Within r²SCAN and r²SCAN+rVV10, HfSeS [#156] (remark: signs depend on the cell's orientation) is found to have a r51 (ionic) of -2.78 pm/V, a r22 (ionic) of -0.79 pm/V, a r33 (ionic) of -0.60 pm/V and a r13 (ionic) of 0.60 pm/V.
CdHgVO4 [#8] was studied in PET-OMat-S (machine-learned potential), where its lowest zone-centre optic mode frequency (negative when imaginary) equals 77.92 cm-1.